DFT results

Calculations on the complex formed by a chlorine substitutional on sulfur and the zinc vacancy in zinc-blende ZnS with HSE06 hybrid DFT (remark: the host may rearrange around Cl_S–v_Zn(+1)) yield a transition level ε(+1/-1) measured from the VBM of 0.60 eV and a transition level ε(+1/-1) measured down from the CBM of 2.77 eV. Calculations on Si15CS32 (#82) with B3LYP yield a ΔEf of -0.60 eV per atom. With r²SCAN+rVV10, we obtain for MgSnSb2 (I-42d) a B0 of 42 GPa. With r2SCAN meta-GGA, we obtain for Zn3GdAs3 (#194) a zz component of the Gd electric-field-gradient tensor in its principal axis system of 4.23 ×10²¹ V/m², a ηQ(Gd) of 0.03, a Gd quadrupolar coupling magnitude of 130 MHz and a position of the highest-frequency peak in the gadolinium NQR spectrum of 65.0 MHz. Calculations on a (10-10)-oriented Cu2Co3Ho surface (#191) (terminated by Cu over 2 Co and, on the other side, terminated by HoCo over Cu) with r2SCAN meta-GGA yield an average surface formation energy of 1.84 J m⁻² and an average tensile surface stress (τ11 + τ22)/2 of 1.1 N/m. Calculations on V2AmCr2La3O12 (#3) with HSE06 hybrid DFT yield a size of the largest magnetic moment inside any americium atomic sphere of 5.57 μB, a size of the largest magnetic moment inside any chromium atomic sphere of 2.38 μB and a size of the largest magnetic moment inside any vanadium atomic sphere of 1.45 μB. Measurements on In2S3 (I41/amd) find an electronic permittivity of 6.5. With r2SCAN meta-GGA, we obtain for In2S3 (I41/amd) a frequency of the most intense Raman mode of 306 1/cm, an area percentage of the strongest Raman peak of 19, a differential Raman cross section per unit volume of the strongest line of 470 ×10⁻⁹ per cm per sr, a differential Raman cross section per unit volume summed over all lines of 2500 ×10⁻⁹ per cm per sr and an average ion-clamped dielectric constant of 6.34. With r²SCAN+rVV10, we obtain for Hg2Rb2CsBr7 (#139) an ab-plane hole mass of 0.42 m_0. With r²SCAN+rVV10, we obtain for ZrCl4 (P2/c) a n(Zr 4d) per atom summed over filled states of 2.4, a n(Cl 3p) per atom summed over filled states of 5.3 and a band center ε_3p − E_VBM of occupied Cl states of -1.48 eV. Calculations on Ni11Sc3Ge4 (#194) with r2SCAN meta-GGA yield a volume per atom of 12.9 Å3/atom. Calculations on Pt2TiS3Se3 (#156) ((0001) plane strained biaxially by +1.6%) with r²SCAN+D3(BJ) yield a calculated lowest direct bandgap of 0.216 eV. Calculations on ZnHf2N (#63) with r2SCAN meta-GGA yield a density of 12.14 g/cm³, an E_hull (compound itself excluded from the hull) of 39 meV per atom and a density of states at the Fermi level of 0.39 per eV per atom.